DFT results

compound; space group; system; theory; longitudinal elastic modulus (AMSET input) [GPa]
CuAgO2; No. 88; temperature: 600, bands: hse06, carriers: holes, doping: 19; strained cells' stresses (r²SCAN); 150
Hf2Ba3O7; No. 139; -; strained cells' stresses (r²SCAN); 234